{"formula": "AuCd", "sg": "No. 62", "xc": "GGA-PBEsol", "lowest ω_opt(Γ) (< 0 if imaginary) [cm⁻¹]": 51.28}
{"formula": "Ba4MgZn3Ge4", "sg": "No. 121", "xc": "HSE", "lowest ω_opt(Γ) (< 0 if imaginary) [cm⁻¹]": 63.68}
{"formula": "Ti3Co4Zn", "sg": "No. 166", "xc": "MACE-MPA-0 (machine-learned potential)", "lowest ω_opt(Γ) (< 0 if imaginary) [cm⁻¹]": 128.4}
{"formula": "Ti2SSe2Te", "sg": "P3m1", "xc": "rVV10", "lowest ω_opt(Γ) (< 0 if imaginary) [cm⁻¹]": 27.08}
{"formula": "Li2SnS3", "sg": "No. 44", "xc": "PET-MAD-S 1.6 (machine-learned potential)", "lowest ω_opt(Γ) (< 0 if imaginary) [cm⁻¹]": 90.67, "average κL at 300 K [W/(m·K)]": 9.439, "average lattice thermal conductivity of the isotopically pure crystal at 300 K [W/(m·K)]": 9.788}
{"formula": "ZrCuIn2", "sg": "P4/mmm", "case": "on the lattice of ZrAgIn2", "xc": "HSE", "lowest ω_opt(Γ) (< 0 if imaginary) [cm⁻¹]": 58.73}
{"formula": "SrZnSi", "sg": "No. 194", "xc": "GGA-PBEsol", "lowest ω_opt(Γ) (< 0 if imaginary) [cm⁻¹]": 88.45}
{"formula": "Li3Ga", "sg": "No. 225", "case": "external pressure of 3 GPa", "xc": "r²SCAN", "lowest ω_opt(Γ) (< 0 if imaginary) [cm⁻¹]": 234.0}
{"formula": "W2Co3Al", "sg": "Cmmm", "case": "-3.6% biaxial strain in the (001) plane, other dimensions held", "xc": "r²SCAN", "lowest ω_opt(Γ) (< 0 if imaginary) [cm⁻¹]": 75.79}
{"formula": "BaSeCl", "sg": "No. 71", "xc": "SevenNet-0 (machine-learned potential)", "lowest ω_opt(Γ) (< 0 if imaginary) [cm⁻¹]": 41.16}
{"formula": "TaTiV5Pd", "sg": "Immm", "xc": "PET-OMat-S (machine-learned potential)", "lowest ω_opt(Γ) (< 0 if imaginary) [cm⁻¹]": 123.6}
{"formula": "Ti4GaIn", "sg": "No. 187", "xc": "HSE", "lowest ω_opt(Γ) (< 0 if imaginary) [cm⁻¹]": 87.96}
{"formula": "rock-salt YN", "sg": "Fm-3m", "case": "+1.5% biaxial strain in the (001) plane", "xc": "GGA-PBEsol", "lowest ω_opt(Γ) (< 0 if imaginary) [cm⁻¹]": 126.0}
{"formula": "Ga2Sc4N3P3", "sg": "P3m1", "xc": "GGA-PBEsol", "lowest ω_opt(Γ) (< 0 if imaginary) [cm⁻¹]": -46.87}
{"formula": "K2TaSBr5", "sg": "No. 107", "xc": "r²SCAN", "lowest ω_opt(Γ) (< 0 if imaginary) [cm⁻¹]": -31.69, "⟨ε∞⟩": 3.580, "zero-frequency electronic refractive index (directional average)": 1.892}
{"formula": "Sr2IrRuFe2Sn4", "sg": "No. 21", "case": "lattice fixed to that of Sr2IrRuFe2Ge4", "xc": "PET-OMat-S (machine-learned potential)", "lowest ω_opt(Γ) (< 0 if imaginary) [cm⁻¹]": -38.07}